Computed values

## YSc2Ga2 (P4/mbm)
r²SCAN results
4d-projected local density of states at the Fermi level per eV per yttrium atom: 0.70
3d-projected local density of states at the Fermi level per eV per scandium atom: 0.45
4s-projected local density of states at the Fermi level per eV per gallium atom: 0.014
4p-projected local density of states at the Fermi level per eV per gallium atom: 0.20

## Ga1 Ir1 Nb1 Rh1 (I-4m2)
r²SCAN results
4d-projected local density of states at the Fermi level per eV per niobium atom: 0.45
4d-projected local density of states at the Fermi level per eV per rhodium atom: 0.27
5d-projected local density of states at the Fermi level per eV per iridium atom: 0.19
4s-projected local density of states at the Fermi level per eV per gallium atom: 0.005
4p-projected local density of states at the Fermi level per eV per gallium atom: 0.11

## NiPt2Ag (R3m)
r²SCAN results
3d-projected local density of states at the Fermi level per eV per nickel atom: 0.92
5d-projected local density of states at the Fermi level per eV per platinum atom: 0.65
4d-projected local density of states at the Fermi level per eV per silver atom: 0.066

## Au2 Ca1 Zn6 (P4/mmm)
r²SCAN results
3d-projected local density of states at the Fermi level per eV per calcium atom: 0.35
5d-projected local density of states at the Fermi level per eV per gold atom: 0.064
3d-projected local density of states at the Fermi level per eV per zinc atom: 0.006

## Ge5 Mn3 Y2 (Ibam)
r²SCAN results
4d-projected local density of states at the Fermi level per eV per yttrium atom: 0.53
3d-projected local density of states at the Fermi level per eV per manganese atom: 0.78
4s-projected local density of states at the Fermi level per eV per germanium atom: 0.028
4p-projected local density of states at the Fermi level per eV per germanium atom: 0.17

## B1 Co1 Hf1 N1 (P4/nmm)
r²SCAN results
5d-projected local density of states at the Fermi level per eV per hafnium atom: 0.55
3d-projected local density of states at the Fermi level per eV per cobalt atom: 0.90
2p-projected local density of states at the Fermi level per eV per boron atom: 0.13
2p-projected local density of states at the Fermi level per eV per nitrogen atom: 0.13

## Ca1 Ge1 Zn1 (P63/mmc)
r²SCAN results
3d-projected local density of states at the Fermi level per eV per calcium atom: 0.29
3d-projected local density of states at the Fermi level per eV per zinc atom: 0.008
4s-projected local density of states at the Fermi level per eV per germanium atom: 0.003
4p-projected local density of states at the Fermi level per eV per germanium atom: 0.18

## Mn2Zn6Ga (Fmmm)
r²SCAN results
3d-projected local density of states at the Fermi level per eV per manganese atom: 0.71
3d-projected local density of states at the Fermi level per eV per zinc atom: 0.008
4s-projected local density of states at the Fermi level per eV per gallium atom: 0.053
4p-projected local density of states at the Fermi level per eV per gallium atom: 0.28

## Y4AuC2S (P-6m2)
r²SCAN results
4d-projected local density of states at the Fermi level per eV per yttrium atom: 0.61
5d-projected local density of states at the Fermi level per eV per gold atom: 0.042
2p-projected local density of states at the Fermi level per eV per carbon atom: 0.068
3p-projected local density of states at the Fermi level per eV per sulfur atom: 0.029

## Ag1 Bi1 Sn2 (R-3m)
r2SCAN+rVV10 results
4d-projected local density of states at the Fermi level per eV per silver atom: 0.066
5s-projected local density of states at the Fermi level per eV per tin atom: 0.097
5p-projected local density of states at the Fermi level per eV per tin atom: 0.47
6s-projected local density of states at the Fermi level per eV per bismuth atom: 0.039
6p-projected local density of states at the Fermi level per eV per bismuth atom: 0.46

## C1 La3 Se2 (C2/c)
r2SCAN+rVV10 results
5d-projected local density of states at the Fermi level per eV per lanthanum atom: 0.51
4f-projected local density of states at the Fermi level per eV per lanthanum atom: 0.076
2p-projected local density of states at the Fermi level per eV per carbon atom: 0.13
4p-projected local density of states at the Fermi level per eV per selenium atom: 0.050

## Ba2PtIn6 (P-3m1)
r²SCAN results
5d-projected local density of states at the Fermi level per eV per barium atom: 0.60
5d-projected local density of states at the Fermi level per eV per platinum atom: 0.34
5s-projected local density of states at the Fermi level per eV per indium atom: 0.091
5p-projected local density of states at the Fermi level per eV per indium atom: 0.48